{"formula": "langasite-type Ba3Ga2Ge4O14", "xc": "DFT (r2SCAN)", "vibrational entropy (50 K) [J/(mol K)]": 39, "vibrational entropy (100 K) [J/(mol K)]": 133, "vibrational entropy (200 K) [J/(mol K)]": 324, "vibrational entropy (298 K) [J/(mol K)]": 481, "vibrational entropy (600 K) [J/(mol K)]": 823, "vibrational entropy (1000 K) [J/(mol K)]": 1099}
{"formula": "Sn3O4", "sg": "Pbam", "xc": "DFT (r2SCAN)", "vibrational entropy (50 K) [J/(mol K)]": 19.6, "vibrational entropy (100 K) [J/(mol K)]": 55.3, "vibrational entropy (200 K) [J/(mol K)]": 120.4, "vibrational entropy (298 K) [J/(mol K)]": 172.9, "vibrational entropy (600 K) [J/(mol K)]": 282.8, "vibrational entropy (1000 K) [J/(mol K)]": 368.9}
{"formula": "orthorhombic Na2SiO3", "sg": "Cmc21, no. 36", "experiment": "standard entropy = 113.85 J/(mol K) (single crystal, 298.15 K, low-temperature calorimetry)", "xc": "DFT (r2SCAN)", "vibrational entropy (50 K) [J/(mol K)]": 5.4, "vibrational entropy (100 K) [J/(mol K)]": 25.2, "vibrational entropy (200 K) [J/(mol K)]": 72.0, "vibrational entropy (298 K) [J/(mol K)]": 111.6, "vibrational entropy (600 K) [J/(mol K)]": 197.4, "vibrational entropy (1000 K) [J/(mol K)]": 268.8}
{"formula": "ThTi2O6", "sg": "C2/c", "xc": "DFT (r2SCAN)", "vibrational entropy (50 K) [J/(mol K)]": 10.8, "vibrational entropy (100 K) [J/(mol K)]": 40.5, "vibrational entropy (200 K) [J/(mol K)]": 108.0, "vibrational entropy (298 K) [J/(mol K)]": 169.2, "vibrational entropy (600 K) [J/(mol K)]": 303.3, "vibrational entropy (1000 K) [J/(mol K)]": 412.2}